Task: estimate the r2SCAN result for KYSiS4 in P21, No. 4.
Answer: volume of the unit cell (Z = 2) 347.6 Å³

Task: estimate the MACE-MPA-0 (machine-learned potential) result for SmAuO2 in R-3m, No. 166.
Answer: volume of the conventional unit cell (hexagonal axes, 12 atoms) 215.5 Å³ and volume per atom 17.96 Å³

Task: estimate the BEEF-vdW result for CsRbMgCdSb2 in Pmm2, No. 25.
Answer: conventional cell volume 224.5 Å³, number of formula units Z 1 and volume per atom 37.41 Å³

Q: What does SevenNet-l3i5 (machine-learned potential) give for Au5Sn in P2/m, No. 10 (remark: doubtful: it relaxed to a cell whose proportions differ from the given one's by over 8%)?
A: The conventional cell volume is 116.0 Å³ and the number of atoms in the cell is 6.